First-principles data

With PBEsol, we obtain for cubic BaVO3 (remark: doubtful) a cell volume V (Z = 1) of 60.02 Å³.
Calculations on ScAsTe (P4/nmm) with r2SCAN yield a cell volume V (Z = 2) of 134.5 Å³.